LDA+U run on BaSrFeTaO6 in F-43m (remark: not the ground state) finished: unit cell volume (Z = 4) = 500.3 Å³
r²SCAN+rVV10 run on In3AlSe5S in Pm finished: unit cell volume = 258.2 Å³, number of formula units Z = 1
r²SCAN+SOC run on La2CdSi in Pmmm finished: unit cell volume (Z = 1) = 110.8 Å³
BLYP run on Ta2Rh in I4/mcm finished: unit cell volume (12 atoms) = 214.0 Å³
PBEsol run on CdMg2ZnO4 in Pm finished: unit cell volume = 103.0 Å³, number of formula units Z = 1, volume per atom = 12.88 Å³
r²SCAN run on MgSn5Se6 in C2/m finished: unit cell volume (Z = 2) = 636.3 Å³
PBEsol run on MgCr4O8 in R-3m finished: unit cell volume (hexagonal axes, 39 atoms) = 408.7 Å³
SevenNet-l3i5 (machine-learned potential) run on Pb2FeTaO6 (lead iron tantalate) in P4/mmm (remark: not the ground state) finished: unit cell volume = 132.3 Å³, number of atoms in the cell = 10
r²SCAN+rVV10 run on PIBr4 in R-3m finished: unit cell volume (hexagonal axes, 36 atoms) = 1397 Å³, volume per atom = 38.80 Å³
HSE06 run on Cu2CdSnTe4 in Aem2 finished: unit cell volume = 981.9 Å³, number of atoms in the cell = 32, volume per atom = 30.68 Å³
BEEF-vdW run on diyttrium carbide electride finished: unit cell volume (hexagonal axes, 9 atoms) = 207.6 Å³
PBEsol run on In3Al3Sb3PAs2 in Cm finished: unit cell volume = 668.4 Å³, number of atoms in the cell = 24